We ran PBE on hexagonal Co<sub>3</sub>Cd<sub>3</sub>Al<sub>7</sub> (space group P6<sub>3</sub>/mmc) and found that its unit cell volume (26 atoms) is 412.1 Å³.

We ran r²SCAN+rVV10 on orthorhombic Cs<sub>2</sub>In<sub>2</sub>Al (space group Immm) and found that its unit cell volume (Z = 4) is 743.8 Å³.

We ran r²SCAN on tetragonal Fe<sub>2</sub>CoPt (space group P4/mmm) and found that its cell volume (4 atoms) is 50.76 Å³.

We ran r²SCAN+D3(BJ)-ATM on moganite (SiO<sub>2</sub>) (space group C2/c) and found that its unit cell volume (36 atoms) is 443.4 Å³.

We ran r²SCAN on hexagonal LiO (space group P-6m2) and found that its volume of the conventional unit cell is 32.69 Å³, its number of atoms in the cell is 4 and its volume per atom is 8.173 Å³.

When hexagonal WB<sub>4</sub> (space group P6<sub>3</sub>/mmc) is calculated with BLYP, the cell volume is 85.60 Å³, the number of formula units Z is 2 and the volume per atom is 8.560 Å³.

When TaNi2Si2 (space group Fmmm) is calculated with MACE-MPA-0 (machine-learned potential), the unit cell volume is 254.8 Å³ and the number of formula units Z is 4.

We ran MS2 on monoclinic B<sub>2</sub>S<sub>3</sub> (space group P2<sub>1</sub>/c) and found that its conventional cell volume (Z = 8) is 886.8 Å³ and its volume per atom is 22.17 Å³.

We ran PBEsol on HfRhPtIn (space group I-4m2) and found that its unit-cell volume is 133.9 Å³, its number of formula units Z is 2 and its volume per atom is 16.73 Å³.

When cubic Nb<sub>3</sub>Pd (space group Pm-3n) is calculated with OFR2, the volume of the unit cell is 135.9 Å³ and the number of atoms in the cell is 8.

We ran HSE06 on rhombohedral CsBaF<sub>3</sub> (space group R3c) and found that its unit cell volume (hexagonal axes) is 758.4 Å³, its number of formula units Z is 6 and its volume per atom is 25.28 Å³.

We ran r²SCAN on NaBeAs (space group P63/mmc) and found that its unit cell volume is 112.0 Å³ and its number of formula units Z is 2.

We ran PET-OMat-S (machine-learned potential) on hexagonal CsCuI<sub>3</sub> (space group P6<sub>3</sub>/mmc) and found that its conventional cell volume (10 atoms) is 387.6 Å³.

When triclinic In<sub>2</sub>GaP<sub>2</sub>Sb (space group P1) is calculated with PET-OMAD-S (machine-learned potential), the volume of the unit cell is 156.6 Å³ and the number of formula units Z is 1.

When tetragonal Ag<sub>3</sub>AuGeSb<sub>3</sub> (space group P4/mmm) is calculated with r²SCAN, the volume of the conventional unit cell is 181.5 Å³ and the number of atoms in the cell is 8.

When LaBN2 (space group P-1) is calculated with r²SCAN, the unit-cell volume (24 atoms) is 306.2 Å³.